Calculated properties

thallium gallium telluride (space group I4/mcm, #140) was studied in DFT (PBEsol), where its unit cell volume (16 atoms) equals 471.5 Å³.

Within r2SCAN meta-GGA, Hf5Al2N3 (hafnium aluminum nitride) (space group R-3m, #166) is found to have a cell volume (hexagonal axes, 30 atoms) of 444.0 Å³.

Within HSE06 hybrid DFT, Al4Si3GeP4 (space group Cm, #8) is found to have a volume of the conventional unit cell of 497.6 Å³ and a number of formula units Z of 2.

Within r2SCAN meta-GGA, Sc2CoP (scandium cobalt phosphide) (space group Amm2, #38) is found to have a unit-cell volume (8 atoms) of 133.8 Å³.